Within r2SCAN, LaOBr (space group P4/nmm) (at 600 K) is found to have a phonon frequency at 50% of cumulative κ_lat (grain size 100 nm) of 69 cm-1 and a phonon frequency at 90% of cumulative κ_lat (grain size 100 nm) of 347 cm-1.
Within r2SCAN+rVV10 and r2SCAN, ferrielectric copper indium thiophosphate is found to have an elastic stiffness C44 of 8.9 GPa, an elastic stiffness C55 of 8.4 GPa, an elastic stiffness C66 of 40.9 GPa, an elastic stiffness C15 of -1.0 GPa, an elastic stiffness C25 of 1.6 GPa and an elastic stiffness C35 of -1.1 GPa.
Within r2SCAN+rVV10, ZrPu2Rb2S6 (space group #12) is found to have an electron mass parallel to the b-axis of 17 m0 and an electron effective mass along a of 35 m0.
Within HSE06, YInO3 (space group Pnma) is found to have a calculated direct gap E_g^dir of 4.34 eV.
Be2Cd2STe3 (space group Pmm2) was studied in PBEsol, where its average electron effective mass equals 0.16 m0.
La8O5N3 (space group R-3m) was studied in r2SCAN (remark: metallic, and in good metals electrons carry most of the heat), where its bulk-to-shear modulus ratio equals 1.93, its speed of sound (longitudinal) equals 5.54 km s⁻¹, its S-wave velocity V_S equals 3.07 km s⁻¹, its v_m equals 3.42 km s⁻¹, its Debye temperature (Θ_D) equals 391 K and its minimum lattice thermal conductivity equals 0.96 W/mK.
Pt3V2 (space group #71) was studied in r2SCAN, where its modulus of rigidity equals 118 GPa and its Young's modulus equals 302 GPa.
barium hexafluorostannate (BaSnF6) (space group #148) was studied in r2SCAN, where its E_above_hull equals 0.0 meV/atom, its cohesive energy E_c equals 4.69 eV per atom, its ρ equals 5.25 g cm⁻³ and its SOC-corrected formation energy equals -3.367 eV per atom.
The (21-31) facet of WTa6 (space group #148) was studied in PBEsol, where its E_vac − E_F equals 4.84 eV.
A neutral Te vacancy in Sr3Ca2As2Te2 (space group R-3m) (Te-rich) was studied in r2SCAN+rVV10, where its defect formation energy equals 4.66 eV.
Zr(La) in LaCN2Cl (space group #11) (in equilibrium with the phases into which the crystal would decompose) was studied in r2SCAN with HSE06 band edges, where its ΔH_f (E_F = E_VBM + E_g/2) equals 2.77 eV.
Within optB86b-vdW, GeHf2SiSb2 (space group #115) (on the lattice of GeNb2SiSb2) is found to have a calculated band-gap energy of 0.00 eV.
Within r2SCAN+rVV10, Sc3SbTe2 (space group Immm) is found to have a volume of 25.2 Å³/atom.
Within r2SCAN+U shifted to the HSE06 gap, nickel chromate (NiCrO4) (space group #63) is found to have a real part of the refractive index for E ∥ a at 589 nm of 2.49, a b-axis refractive index at 589 nm of 2.49 and a refractive index n_c at 589 nm of 2.42.
PuAg2F6 (space group #71) was studied in r2SCAN, where its volume equals 15.0 Å³/atom.
potassium thiotellurite (K2TeS3) (space group #9) was studied in PET-OMAD-S (machine-learned potential), where its E_form equals -0.72 eV per atom.